DFT results

When Ag₂Sc in I4/mmm is calculated with vdW-DF3-opt2, the formation enthalpy is -0.34 eV/atom.
We ran r2SCAN+U+rVV10 on CoS₂O₈ in C2/m and found that its m_e* at 11° from [101] is 8.2 mₑ, its m_e*[010] is 31 mₑ and its m_e* at 28° from [10−1] is 41 mₑ.
We ran r2SCAN on Ir₅Hf₂Ge in Pbam and found that its Hf-site field-gradient asymmetry parameter is 0.03, its zz component of the Ge electric-field-gradient tensor in its principal axis system is -6.09 ×10²¹ V/m² and its Ge-site field-gradient asymmetry parameter is 0.86.
When In₅IrYb in P4/mmm is calculated with r2SCAN, the maximum phonon energy is 22 meV.
When ZnSrC₂O₆ in R-3 ((10-10)-plane biaxial strain: -0.75%) is calculated with PBEsol, the lowest optical-branch frequency at the BZ center (negative for an imaginary mode) is 77.19 cm^-1, the relative permittivity ε_r (electronic contribution, averaged over directions) is 3.065 and the static refractive index n(0) averaged over directions is 1.751.
We ran r2SCAN+rVV10 on Sr₁₂As₅N₂ in C2/m and found that its G is 16.8 GPa, its Young's modulus (Y) is 43.6 GPa, its transverse contraction ratio is 0.30, its crystal density is 3.89 g cm⁻³, its bulk modulus is 36.6 GPa and its elastic anisotropy (universal index) is 0.73.
When the (001) facet of inverse perovskite Ba₃GeO in Pnma (2 Ba termination above Ba) is calculated with r2SCAN+rVV10, the unoccupied surface-state position below the conduction band edge is 0.15 eV and the isotropic surface stress f (tensile positive) is 0.9 N/m.
When FeU2S5 in C2/c (at 300 K) is calculated with r2SCAN, the phonon thermal conductivity (κ_ph) is 2.3 W/mK, the κ_lat without phonon-isotope scattering is 2.3 W/mK, the κ_L at 100 nm grain size is 1.6 W/mK, the lattice heat diffusivity is 1.2 mm²/s, the C_V per unit volume is 1.88 MJ/(m³ K) and the heat-capacity-weighted mean anharmonic linewidth relative to frequency (%) is 2.6.